compound	symmetry	theory	width of hyperbolic range [eV]	mean interband ε2 from 800 to 2500 nm
orthorhombic Fe₅Cu	Cmmm, orthorhombic	DFT-r2SCAN	0.00	26
rhombohedral TiTaAuC	R3m, rhombohedral	DFT-r2SCAN	0.00	55
monoclinic Cs₂HgF	C2/m, monoclinic	r2SCAN+rVV10	1.03	3.3
orthorhombic HfZn₅	Cmmm, orthorhombic	DFT-r2SCAN	0.00	30
HfPd4Al3	R-3m	DFT-r2SCAN	0.00	23
orthorhombic Y₃CS₂	Immm, orthorhombic	DFT-r2SCAN	0.01	1.1
orthorhombic Sc₆RhCu₂	Immm, orthorhombic	DFT-r2SCAN	0.00	37
ZnPt2AuO6	Cmmm	DFT-r2SCAN	0.25	1.4
monoclinic BaMg₉Ga₃	C2/m, monoclinic	DFT-r2SCAN	0.00	63
tetragonal ordered Zr₄.₅Ti₀.₅In	P4/mmm, tetragonal	DFT-r2SCAN	0.00	55
orthorhombic Y₂Ag₃Si	Fmmm, orthorhombic	DFT-r2SCAN	0.00	40
monoclinic Ca₂MgPt₂Sn₃	Cm, monoclinic	DFT-r2SCAN	0.00	27